{"compound": "HgZn2O3", "space_group": "Fdd2", "method": "r²SCAN", "energy above hull [meV/atom]": 82, "cohesive energy [eV/atom]": 3.13, "states at Fermi level [per eV per atom]": 0.005, "unenhanced Sommerfeld coefficient [mJ/(mol K²)]": 0.072, "density [g/cm³]": 7.81, "formation energy with spin-orbit coupling [eV/atom]": -1.142}
{"compound": "monoclinic NiBa2", "space_group": "No. 12", "method": "r²SCAN+rVV10", "energy above hull [meV/atom]": 39, "cohesive energy [eV/atom]": 3.08, "states at Fermi level [per eV per atom]": 0.80, "unenhanced Sommerfeld coefficient [mJ/(mol K²)]": 5.64, "density [g/cm³]": 4.25}
{"compound": "monoclinic Cu3Pt8B2", "space_group": "No. 12", "method": "r²SCAN", "energy above hull [meV/atom]": 85, "cohesive energy [eV/atom]": 5.49, "states at Fermi level [per eV per atom]": 0.41, "unenhanced Sommerfeld coefficient [mJ/(mol K²)]": 12.5, "density [g/cm³]": 16.06, "formation energy with spin-orbit coupling [eV/atom]": -0.114}
{"compound": "tetragonal PuF5", "space_group": "No. 87", "method": "r²SCAN+rVV10", "vibrational entropy (50 K) [J/(mol K)]": 26.4, "vibrational entropy (100 K) [J/(mol K)]": 67.8, "vibrational entropy (200 K) [J/(mol K)]": 133.2, "vibrational entropy (298 K) [J/(mol K)]": 181.2, "vibrational entropy (600 K) [J/(mol K)]": 277.2, "vibrational entropy (1000 K) [J/(mol K)]": 351.0}
{"compound": "monoclinic PdCd2Na3O6", "space_group": "No. 12", "method": "r²SCAN", "energy above hull [meV/atom]": 22, "cohesive energy [eV/atom]": 3.43, "states at Fermi level [per eV per atom]": 0.55, "unenhanced Sommerfeld coefficient [mJ/(mol K²)]": 15.7, "density [g/cm³]": 5.64}
{"compound": "CaMgVO4F", "space_group": "C2/c", "method": "r²SCAN", "vibrational entropy (50 K) [J/(mol K)]": 8.8, "vibrational entropy (100 K) [J/(mol K)]": 36.0, "vibrational entropy (200 K) [J/(mol K)]": 100.0, "vibrational entropy (298 K) [J/(mol K)]": 153.6, "vibrational entropy (600 K) [J/(mol K)]": 271.2, "vibrational entropy (1000 K) [J/(mol K)]": 368.0}
{"compound": "amorphous C75H15Si10 at 2.399 g/cm³", "method": "r²SCAN+rVV10", "remark": "a learned potential made the glass", "vibrational entropy at 300 K [k_B per atom]": 0.741, "zero-point energy [meV/atom]": 173}
{"compound": "Ba4Rh3Cu", "space_group": "Pmm2", "method": "r²SCAN", "energy above hull [meV/atom]": 29, "cohesive energy [eV/atom]": 3.73, "states at Fermi level [per eV per atom]": 0.57, "unenhanced Sommerfeld coefficient [mJ/(mol K²)]": 10.72, "density [g/cm³]": 6.33}